| crystal | symmetry | system | theory | remark | result |
|---|---|---|---|---|---|
| Sr2MgPd4In3 | P-4m2 | - | DFT-r2SCAN | - | partial DOS of Sr 4d states at EF per eV and Sr atom 0.45; partial DOS of Pd 4d states at EF per eV and Pd atom 0.20; partial DOS of In 5s states at EF per eV and In atom 0.078; partial DOS of In 5p states at EF per eV and In atom 0.68 |
| Sr2SnS4 | Cmmm | - | DFT-HSE06 | - | calculated band gap Eg 1.84 eV |
| TaMo | P4/nmm | - | DFT-r2SCAN | - | formation enthalpy -0.18 eV atom⁻¹ |
| Ca2NiGa | R3m | - | DFT-r2SCAN | - | superconducting gap parameter Δ 0.15 meV; relative variation of the superconducting energy gap Δ 140 %; London penetration length 55 nm; coherence length ξ 440 nm; electronic specific heat coefficient γ including electron-phonon enhancement 12 mJ/(K² mol of formula units); sum of the spin-up and spin-down DOS at the Fermi energy 0.82 per eV per atom |
| La4Ag3 | I4/mmm | - | DFT-r2SCAN | - | bulk modulus B0 37 GPa |
| V5Cr4Co | P4/mmm | - | DFT-r2SCAN | - | Vzz at the Co nucleus -1.90 ×10²¹ V/m²; Co quadrupolar asymmetry parameter ηQ 0.00; magnitude of the Co quadrupole coupling constant 19.3 MHz; highest Co NQR frequency 4.13 MHz |
| Y2Au3Ga5 | Cmc2_1 | - | DFT-r2SCAN | - | partial DOS of Y 4d states at EF per eV and Y atom 0.49; partial DOS of Au 5d states at EF per eV and Au atom 0.066; partial DOS of Ga 4s states at EF per eV and Ga atom 0.047; partial DOS of Ga 4p states at EF per eV and Ga atom 0.25 |
| ordered Nb0.75Ta0.25 | Fm-3m | - | PET-MAD-S 1.6 (machine-learned potential) | - | wavenumber of the lowest-lying optical phonon at the Brillouin zone centre (negative if imaginary) 111.2 cm⁻¹ |
| Cu5S4 (0001) | P3m1 | - | DFT-r2SCAN | - | surface energy per unit area 0.37 J m⁻² |
| ordered Ge0.875Si0.125 (100) | P-43m | - | DFT-r2SCAN | - | E_vac − E_VBM 4.98 eV |
| SnSi2S6 | C2/c | at 600 K | DFT-r2SCAN | - | median phonon MFP for thermal transport 24 nm; median speed of heat-carrying phonons 2.4 km/s; median phonon scattering time for heat-carrying modes 9.1 ps |
| Hf5Mn4Cu | P4/mmm | - | HISS | doubtful: it relaxed to a cell whose proportions differ from the given one's by over 8% | calculated band gap Eg 0.00 eV |